{"compound": "Zr3Mo3N4", "space_group": "R32, #155", "system": "neutral point defect N_i, 40-atom cell, from the pure elements", "method": "optB88-vdW", "remark": "doubtful: it includes the strain energy of another functional's geometry", "formation energy E_f [eV]": -1.06}
{"compound": "In3As2Sb", "space_group": "P63mc, #186", "system": "neutral point defect V_Sb, 36-atom cell, from the pure elements", "method": "PET-OMat-S (machine-learned potential)", "formation energy E_f [eV]": 1.55}
{"compound": "HfZrS2Se2", "space_group": "P21/m, #11", "system": "neutral point defect V_Hf, 24-atom cell, from the pure elements", "method": "DFT (LDA)", "remark": "doubtful: it includes the strain energy of another functional's geometry", "formation energy E_f [eV]": 6.15}
{"compound": "B-Nb2O5", "system": "neutral point defect V_O, site 8f at 0.11 0.45 0.97, O-rich", "method": "DFT (r2SCAN)", "formation energy E_f [eV]": 5.30}